Computed values

| formula | space group | method | isochoric specific heat at 298 K [J/(g K)] |
|---|---|---|---|
| Tl6SCl4 | P4/mnc | r²SCAN+rVV10 | 0.192 |
| Bi2MgZrO6 | R3 | r2SCAN | 0.324 |
| sulvanite-type Cu$_3$Se$_4$V | - | r2SCAN | 0.333 |
| SrTa2O6 | C2/m | r2SCAN | 0.313 |
| CuO$_6$V$_2$ | P-1, triclinic | r2SCAN | 0.619 |
| apatite-type Ba$_5$BrO$_{12}$P$_3$ | - | r2SCAN | 0.367 |
| Cl$_3$CuRb | C2/c, monoclinic | r²SCAN+rVV10 | 0.465 |
| AuF$_{12}$Sb$_2$Xe$_2$ | P-1, triclinic | r²SCAN+rVV10 | 0.382 |